monoclinic Y₂WO₆; DFT (r2SCAN); Cv (T = 50 K): 22.5 J/(mol K); Cv (T = 100 K): 67.5 J/(mol K); Cv (T = 200 K): 134.1 J/(mol K); Cv (T = 298 K): 170.1 J/(mol K); Cv (T = 600 K): 207.0 J/(mol K); Cv (T = 1000 K): 217.8 J/(mol K)
Ca₃La₂Mg₄ in #164; DFT (r2SCAN); convex hull distance ΔE_hull: 49 meV atom⁻¹; cohesive energy E_c: 2.39 eV atom⁻¹; N(E_F): 0.91 per eV per atom; γ_bare: 19.35 mJ/(mol K²); mass density: 2.78 g cm⁻³
Mn₅Al₈ in #217; DFT (r2SCAN); convex hull distance ΔE_hull: 11 meV atom⁻¹; cohesive energy E_c: 3.73 eV atom⁻¹; N(E_F): 0.35 per eV per atom; γ_bare: 10.9 mJ/(mol K²); mass density: 4.41 g cm⁻³
Cu3MnSe2S2 in C2; DFT (r2SCAN); convex hull distance ΔE_hull: 40 meV atom⁻¹; cohesive energy E_c: 3.65 eV atom⁻¹; N(E_F): 0.53 per eV per atom; γ_bare: 10.00 mJ/(mol K²); mass density: 5.01 g cm⁻³
Rb4In2S5 in P-1; r2SCAN+rVV10; phonon entropy at 50 K: 94 J/(mol K); phonon entropy at 100 K: 206 J/(mol K); phonon entropy at 200 K: 361 J/(mol K); phonon entropy at 298 K: 462 J/(mol K); phonon entropy at 600 K: 648 J/(mol K); phonon entropy at 1000 K: 786 J/(mol K)
Pd₄AgZn₁₅ in #123; DFT (r2SCAN); convex hull distance ΔE_hull: 29 meV atom⁻¹; cohesive energy E_c: 2.35 eV atom⁻¹; N(E_F): 0.24 per eV per atom; γ_bare: 11.2 mJ/(mol K²); mass density: 8.96 g cm⁻³
non-crystalline Ge₀.₄₂Se₀.₃S₀.₂₈; r2SCAN+rVV10 (remark: a learned potential made the glass); S_vib at room temperature: 4.33 k_B per atom; vibrational zero-point energy: 32.8 meV atom⁻¹
Nb₄CoSi in #124; PBEsol+DMFT at 600 K with a fixed double counting; magnetic-ion PDOS normalized to the total DOS at the poorer DMFT gap edge (0 when the gap is absent or determined by a wide band): 0.00 %; electronic heat capacity coefficient by DMFT: 14.94 mJ/(mol K²)